DFT results

PSeBr (space group P21/c)
functional: r²SCAN+rVV10
electron effective mass in a direction tilted 8 degrees from the a axis: 0.79 m_e
me* along b: 1.0 m_e
electron effective mass along a direction 8° from the reciprocal axis c*: 2.8 m_e

K₃ZnH₅ (space group #140), holes in the valence band
functional: r²SCAN + SOC
Seebeck coefficient (1e+18 cm⁻³ doping, 300 K): 599 μV/K
Seebeck coefficient (1e+19 cm⁻³ doping, 300 K): 402 μV/K
Seebeck coefficient (1e+20 cm⁻³ doping, 300 K): 216 μV/K
Seebeck coefficient (1e+21 cm⁻³ doping, 300 K): 89 μV/K